DFT results

Task: estimate the r²SCAN result for monoclinic Mg8Ir2Ag intermetallic (space group C2/m) (remark: metallic, and in good metals electrons carry most of the heat).
Answer: B/G 2.38, vl 4.16 km s⁻¹, transverse elastic wave velocity vt 2.16 km s⁻¹, average speed of sound 2.42 km s⁻¹, characteristic Debye temperature Θ 273 K and glass limit of κ_lat 0.68 W/(m K)

Task: estimate the r²SCAN result for monoclinic copper zinc oxide Cu2Zn3O4 (space group Cc).
Answer: ρ 6.04 g/cm³, E_compound − E_competing phases 54 meV atom⁻¹, cohesive energy per atom 3.83 eV/atom and N(EF) 0.01 per eV per atom

Task: estimate the r²SCAN+rVV10 result for an antiperovskite K3OI(100)/kesterite Cu2ZnSnS4(100) junction.
Answer: ideal work of separation 1.27 J/m2, shortest nearest-neighbor distance across the interface 1.69 Å and interface dipole Δ -3.29 eV

Task: estimate the r²SCAN+rVV10 result for monoclinic BaGeS3 (space group P21/c).
Answer: avg. Bader charge (Ba) 1.54 e, avg. Bader charge (Ge) 1.39 e and avg. Bader charge (S) -0.98 e

Task: estimate the r²SCAN+rVV10 result for K3YAc2Se6 (space group C2/m).
Answer: atomic volume 32 Å³/atom

Q: What does r²SCAN0 give for InAlPSb (space group Pmm2)?
A: The calculated bandgap energy is 1.7 eV.

Task: estimate the r²SCAN result for monoclinic In4TlBr3I2 (space group C2/m).
Answer: hole effective mass mh* harmonically averaged over directions 0.371 m0, highest zone-center phonon frequency of the computed cell 96.99 cm⁻¹ and Tl5Br3I2–In5Br3I2 mixing energy (C2/m endmembers as reference) -0.623 meV atom⁻¹

Task: estimate the r²SCAN with HSE06 band edges result for Al on Ti's site in SrMg3TiN4 (space group I41/a) (remark: further charges may be stable).
Answer: photoluminescence linewidth at 300 K for recombination of a conduction-band electron with the defect in charge state 0 0.44 eV

Q: What does r²SCAN shifted to the HSE06 gap give for triclinic Ga27As25N2 (space group P1)?
A: The calculated absorption onset energy minus bandgap is 0.13 eV, the absorption threshold for vertical transitions at α = 10 μm⁻¹ is 2.34 eV, the optical absorption coefficient for vertical transitions at a wavelength of 589 nm is 5.4 per μm and the ideal solar cell efficiency for a 0.5 μm thick absorber with direct absorption only is 25.1 %.

Task: estimate the r²SCAN+rVV10 result for triclinic YPSe3S (space group P-1).
Answer: effective mass of electrons at an angle of 19° to the crystallographic a axis 0.56 m0, conduction-band effective mass 17° off the ac-plane normal 0.83 m0 and me* at 20° from c 2.3 m0

Q: What does r²SCAN with HSE06 band edges give for a N vacancy (V_N) in monoclinic gallium aluminum nitride GaAl2N3 (space group Cm) (site 2a at 0.85 0 0.82) (remark: further charges may be stable)?
A: The (3+/+) CTL above the VBM is 0.63 eV, the (3+/+) CTL below the CBM is 4.06 eV, the (+/0) CTL above the VBM is 3.56 eV, the (+/0) CTL below the CBM is 1.12 eV, the (0/−) CTL above the VBM is 3.93 eV and the (0/−) CTL below the CBM is 0.76 eV.

Q: What does r²SCAN give for monoclinic titanium nickel phosphide Ti2NiP (space group P21/m)?
A: The avg. Bader vol. (Ti) is 10.2 Å^3, the avg. Bader vol. (Ni) is 16.2 Å^3 and the avg. Bader vol. (P) is 18.8 Å^3.